Calculated properties

Q: What does GGA-PBEsol give for Ca2CuNiIn4 (Amm2)?
A: The computed energy gap is 0.00 eV.

Q: What does HSE give for Pb3SnTe4 (P4/mmm)?
A: The computed energy gap is 0.65 eV.

Q: What does HSE give for CuAuY2 (Amm2)?
A: The computed energy gap is 0.00 eV.

Q: What does HSE give for Al2GaIr4RbGe (I4mm)?
A: The computed energy gap is 0.00 eV.

Q: What does HSE give for UCs2Br5F (Cm)?
A: The computed energy gap is 3.28 eV.

Task: estimate the DD-r2SCANH with spin-orbit coupling result for GaCdHgAgS4 (Pc).
Answer: computed energy gap 2.00 eV

Task: estimate the HSE result for Li7NbN4 (P42/nmc).
Answer: computed energy gap 3.97 eV

Q: What does HSE give for a (010) slab of Mo3NbTi2 (Amm2) (4.4 Å thick)?
A: The computed energy gap is 0.00 eV.

Task: estimate the r²SCAN result for Au9Ag2Pt (P4/mmm).
Answer: computed energy gap 0.00 eV

Q: What does HSE give for AlY2ScN4 (R-3m)?
A: The computed energy gap is 1.27 eV.

Task: estimate the r2SCAN+rVV10 result for K2As2Se3S (P1).
Answer: computed energy gap 1.58 eV

Task: estimate the PBEsol+DMFT result for CuCa2N2 (C2/m).
Answer: computed energy gap 0.73 eV

Task: estimate the HSE result for SnScIO6 (P312).
Answer: computed energy gap 2.66 eV

Q: What does HSE give for PtLa2As2 (P63/mmc)?
A: The computed energy gap is 0.00 eV.

Task: estimate the GGA-PBEsol result for barium zinc oxide (BaZnO2) (P3121) (uniaxial [0001] strain of -1.2%).
Answer: computed energy gap 2.47 eV

Q: What does HSE give for the (11-20) surface of Ru2CoNi3 (P3m1) (7.8 Å film)?
A: The computed energy gap is 0.00 eV.

Q: What does HSE give for AgFr2F6 (I4/mmm)?
A: The computed energy gap is 2.00 eV.

Task: estimate the HSE result for Bi2CaBaO4I2 (Amm2) (ε_biax = +1% in the (001) plane).
Answer: computed energy gap 3.80 eV

Q: What does r2SCAN+rVV10 give for Sr4Sn2Bi5 (P2/m)?
A: The computed energy gap is 0.00 eV.

Task: estimate the HSE result for Hg2Pt3O8 (R-3m).
Answer: computed energy gap 2.21 eV

Q: What does HSE give for AuSi (Immm)?
A: The computed energy gap is 0.00 eV.

Q: What does r²SCAN give for InHf3N (Cmcm)?
A: The computed energy gap is 0.00 eV.

Q: What does GGA-PBEsol give for Cu2GaPSe4 (I-42m) (on the lattice of Cu2GaAsSe4)?
A: The computed energy gap is 0.00 eV.

Q: What does HSE give for Na2Cd3Si3O10 (C2/c)?
A: The computed energy gap is 4.26 eV.